Calculated properties

With r2SCAN with HSE06 band edges, we obtain for antisite P on the As sublattice in SnZnAsP (space group I212121) (growth conditions most conducive to defect formation) a formation energy with Fermi level in mid gap of -0.04 eV.
With r²SCAN, we obtain for Ti3VAl2C2 (space group P3m1) a mean Bader charge (Ti) of 1.43 e, a mean Bader charge (V) of 1.04 e, a mean Bader charge (Al) of -0.68 e and a mean Bader charge (C) of -1.98 e.
With r2SCAN+U, we obtain for BaHoCo4O7 (space group Cmc21) a distance to the next valence band of its spin of 0.00 eV.
With r²SCAN, we obtain for AlGaCuSr (space group R3m) a states at the Fermi level of 0.38 per eV per atom.
With G₀W₀@HSE06, we obtain for NiYO3 (space group P21/c) (start: HSE06) a band gap by G0W0 from HSE06 of 1.52 eV, a least direct gap within one spin by G0W0 from HSE06 of 1.81 eV, a splitting of the conduction edge between the spins by G0W0 from HSE06 of 0.88 eV and a splitting of the valence edge between the spins by G0W0 from HSE06 of 0.65 eV.
Calculations on HgBa2 (space group I4/mmm) with PBEsol yield a density of 6.19 g/cm³, an energy above competing phases of -12 meV/atom and a states at Fermi level of 1.05 per eV per atom.
Calculations on GaP0.25Sb0.75/CdS0.875Se0.125 on ZnS0.375Te0.625(110) with HSE06 + SOC yield a hole barrier from the first layer into the second of 1.865 eV, a computed first layer's gap of 0.813 eV and a computed second layer's gap of 1.960 eV.
With MACE-MPA-0+D3(BJ) (machine-learned potential), we obtain for LaLuCu2O2S2 (space group P4mm) a lowest optical phonon at the zone centre (negative if imaginary) of 46.72 cm⁻¹.
Calculations on NaPb2LaSnSe5 (space group R3m) with r²SCAN yield a density of 6.18 g/cm³, an energy above competing phases of 27 meV/atom and a cohesive energy of 3.80 eV/atom.
Calculations on NbTi2ZrN4 (space group P4mm) with HSE12s yield a density of states within about 0.4 eV of the Fermi level of 0.334 states/eV per atom.
Calculations on AuCa2P (space group Fm-3m) with vdW-DF3-opt2 yield a lowest optical phonon at the zone centre (negative if imaginary) of 89.03 cm⁻¹.
Calculations on Sc2LaTe4 (space group Cmcm) with r2SCAN+rVV10 yield a bulk modulus of 56 GPa.
With r2SCAN+rVV10, we obtain for Na2BaCeCl8 (space group P2/m) an electron density of states mass of 16 m_e, an effective density of conduction states at 300 K of 1.6e+21 per cm³, a distance to the next conduction band of 0.03 eV, a hole mass of 1.3 m_e, a hole density of states mass of 4.0 m_e and an effective density of valence states at 300 K of 2e+20 per cm³.
With LDA, we obtain for BiPbCdSb (space group I212121) (remark: doubtful: it includes the strain energy of another functional's geometry) an energy of formation of 0.21 eV/atom.
Calculations on HgPd (space group P213) with r²SCAN yield an interband ε2 (0.5 eV) of 128, an interband ε2 (0.75 eV) of 63, an interband ε2 (1 eV) of 30, an interband ε2 (1.25 eV) of 15, an interband ε2 (1.5 eV) of 14 and an interband ε2 (2 eV) of 10.
Calculations on Ga3MgNa2F12 (space group P-1) with r²SCAN yield a volume of 12.7 Å³/atom.
With r²SCAN, we obtain for the (111) surface plane of Al2PtLi (space group Fm-3m) a surface energy of 1.27 J/m2.
Calculations on Al2GaScInN5 (space group Cm) with GW (G₀W₀@r2SCAN) yield a computed smallest direct gap of 3.363 eV.
With r²SCAN, we obtain for the (011) surface plane of Th5AsS4 (space group Immm) a surface energy of 1.08 J/m2.
Calculations on β-Ca2SiO4 with r²SCAN yield a field gradient Vzz (Si) of 1.51 ×10²¹ V/m² and a field gradient's asymmetry (Si) of 0.66.
With r²SCAN, we obtain for IrAg2Na3O6 (space group C2/m) a mean Bader basin volume (Na) of 8.0 Å³, a mean Bader basin volume (Ag) of 17.1 Å³, a mean Bader basin volume (Ir) of 10.7 Å³ and a mean Bader basin volume (O) of 13.4 Å³.
Calculations on an O self-interstitial in Bi2Se3O9 (space group P21/c) with DD-RSH-CAM (remark: further charges may be stable) yield a transition level above valence band (0/-2) of 3.78 eV and a transition level below conduction band (0/-2) of 2.08 eV.
Calculations on TmRhSn (space group P-62m) with r²SCAN yield an energy of formation of -0.98 eV/atom.
Calculations on Ag2Na3HP4O14 (space group P-1) with r²SCAN yield a mean field temperature of 78 K, a Curie Weiss temperature of -76 K, a magnon bandwidth of 41 meV, a fastest magnon speed of 32 km/s and a slowest magnon speed of 0.56 km/s.
With LDA, we obtain for Ag2CaSrO4 (space group P-1) a volume of 13.6 Å³/atom.
Calculations on Si on the Ga site in Ga2Ag2Se3S (space group C2) (growth conditions most conducive to defect formation) with r2SCAN with HSE06 band edges yield a formation energy with Fermi level in mid gap of 0.57 eV.
Calculations on BaLaRh4 (space group F-43m) with r²SCAN yield a resistivity at 300 K of a square wire 8 nm wide in r2SCAN, with any correction for spin-orbit coupling of 55.6 μΩ cm, a Drude lifetime of the electrons at 300 K in r2SCAN, with any correction for spin-orbit coupling of 7.9 fs, a phonon-limited resistivity at 77 K by Ziman's formula in r2SCAN, with any correction for spin-orbit coupling of 7.16 μΩ cm, a plasma energy in r2SCAN of 4.09 eV, a rise of the phonon-limited resistivity with temperature at 300 K in r2SCAN, with any correction for spin-orbit coupling of 0.348 % per K and a ratio of the highest to the lowest resistivity by direction in r2SCAN, with any correction for spin-orbit coupling of 1.00.
Calculations on RbLaMo2O8 (space group P4/nnc) with r²SCAN yield a shear modulus of 27.3 GPa, a Young's modulus of 68.1 GPa, a Poisson ratio of 0.24, a density of 4.59 g/cm³, a hydrostatic bulk modulus of 43.0 GPa and a universal anisotropy index of 0.46.
Calculations on Cr2LaCaO6 (space group Pmn21) with HSE06 yield a sizes of the largest moments within atomic spheres (Cr) of 2.35 μB.
With PBEsol, we obtain for a neutral Co-on-Ni antisite (next to 2 Co, 6 Fe and 4 Ni) in Fe2CoNi3 (space group Cmmm) (36-atom cell, from the pure elements) a defect formation energy of 0.14 eV.
With r²SCAN, we obtain for Zn3AgLa2Ge4 (space group P-4m2) a computed band gap of 0.00 eV.
Calculations on La2O3 (space group R-3) with r²SCAN yield a mean Bader basin volume (La) of 20.5 Å³ and a mean Bader basin volume (O) of 17.8 Å³.